Computed values

C16H10O5 in Pc was studied in r2SCAN+rVV10, where its nearest neighbours (C–H) equals 1.08 Å, its nearest neighbours (C–O) equals 1.21 Å and its nearest neighbours (C–C) equals 1.38 Å.
Ir₅Zn₂AlB₂ in P4/mbm was studied in r²SCAN, where its nearest neighbours (Ir–B) equals 2.15 Å, its nearest neighbours (Ir–Al) equals 2.54 Å and its nearest neighbours (Zn–B) equals 2.60 Å.
Pb₂PdBr₆ in P2₁/c was studied in r2SCAN+rVV10, where its nearest neighbours (Pd–Br) equals 2.46 Å and its nearest neighbours (Pb–Br) equals 2.97 Å.
Within r2SCAN+rVV10, C₁₄H₁₄B₂N₂O₁₂Pt in P1̄ is found to have a nearest neighbours (Pt–O) of 2.01 Å.
Within r²SCAN, Pd₅ZnAs in P4/mmm is found to have a nearest neighbours (Pd–As) of 2.49 Å, a nearest neighbours (Pd–Pd) of 2.76 Å and a nearest neighbours (Pd–Zn) of 2.76 Å.
Mn2FeGaO6 in P1 was studied in r2SCAN+U, where its nearest neighbours (Mn–O) equals 1.90 Å, its nearest neighbours (Ga–O) equals 1.91 Å and its nearest neighbours (Fe–O) equals 1.94 Å.
Within r²SCAN, SrPdNpS₃ in P2₁/m is found to have a nearest neighbours (Pd–S) of 2.39 Å, a nearest neighbours (Np–S) of 2.67 Å and a nearest neighbours (Sr–S) of 3.03 Å.
Within r²SCAN, LaBO₃ (lanthanum borate) in P1̄ is found to have a nearest neighbours (B–O) of 1.36 Å and a nearest neighbours (La–O) of 2.37 Å.
Y₂ZnAl₂ in C2/m was studied in r²SCAN, where its nearest neighbours (Zn–Al) equals 2.56 Å and its nearest neighbours (Y–Al) equals 3.06 Å.
La₂Ni₃InSn₄ in P4̄m2 was studied in r²SCAN, where its nearest neighbours (Ni–Sn) equals 2.50 Å, its nearest neighbours (In–Sn) equals 2.79 Å and its nearest neighbours (La–Sn) equals 3.37 Å.
Ta₃W₂ in I4/mmm was studied in r²SCAN, where its nearest neighbours (Ta–W) equals 2.77 Å.
Within r2SCAN+rVV10, C₁₄H₁₃N₃O₄S₂ in P1̄ is found to have a nearest neighbours (H–O) of 1.00 Å, a nearest neighbours (H–N) of 1.02 Å, a nearest neighbours (C–H) of 1.08 Å, a nearest neighbours (C–O) of 1.26 Å, a nearest neighbours (C–N) of 1.30 Å and a nearest neighbours (C–C) of 1.36 Å.
C9H11CdCl2NO6 in P-1 was studied in r2SCAN+rVV10, where its nearest neighbours (H–O) equals 0.98 Å, its nearest neighbours (H–C) equals 1.08 Å, its nearest neighbours (C–O) equals 1.22 Å, its nearest neighbours (N–C) equals 1.33 Å, its nearest neighbours (H–Cl) equals 2.13 Å and its nearest neighbours (N–Cd) equals 2.30 Å.
Ag₅Au₂Zn₄ in C2/m was studied in r²SCAN, where its nearest neighbours (Au–Zn) equals 2.67 Å, its nearest neighbours (Zn–Zn) equals 2.70 Å and its nearest neighbours (Ag–Zn) equals 2.72 Å.
Eu₂YbTaO₆ in C2/m was studied in r²SCAN, where its nearest neighbours (Ta–O) equals 1.99 Å, its nearest neighbours (Yb–O) equals 2.23 Å and its nearest neighbours (Eu–O) equals 2.43 Å.
VRh₂Pt₄ in C2/m was studied in r²SCAN, where its nearest neighbours (Rh–Pt) equals 2.63 Å and its nearest neighbours (V–Pt) equals 2.69 Å.
Within r²SCAN, Li₂BaAsH in Cmcm is found to have a nearest neighbours (Li–H) of 2.02 Å, a nearest neighbours (Li–As) of 2.64 Å and a nearest neighbours (Ba–H) of 2.96 Å.
Within r2SCAN+rVV10, Na₃Bi₃PaTe₈ in R3̄m is found to have a nearest neighbours (Pa–Te) of 3.12 Å, a nearest neighbours (Bi–Te) of 3.14 Å and a nearest neighbours (Na–Te) of 3.22 Å.
Sc₈C₂O in C2/m was studied in r²SCAN, where its nearest neighbours (Sc–C) equals 2.21 Å and its nearest neighbours (Sc–O) equals 2.22 Å.
Ca7SiN6 in Pbcn was studied in r²SCAN, where its nearest neighbours (Si–N) equals 1.77 Å and its nearest neighbours (Ca–N) equals 2.34 Å.
Within r2SCAN+U, RbPuSnI₆ in P312 is found to have a nearest neighbours (Pu–I) of 3.12 Å, a nearest neighbours (Sn–I) of 3.18 Å and a nearest neighbours (Rb–I) of 3.68 Å.
Within r²SCAN, RhPt₆Au in C2/m is found to have a nearest neighbours (Pt–Pt) of 2.75 Å, a nearest neighbours (Rh–Pt) of 2.75 Å and a nearest neighbours (Pt–Au) of 2.80 Å.
Within r²SCAN, TmOsB₄ in Pbam is found to have a nearest neighbours (B–B) of 1.72 Å, a nearest neighbours (Os–B) of 2.24 Å and a nearest neighbours (Tm–B) of 2.62 Å.
Li₃BO₃ (lithium orthoborate) in P2₁/c was studied in r²SCAN, where its nearest neighbours (B–O) equals 1.37 Å and its nearest neighbours (Li–O) equals 1.93 Å.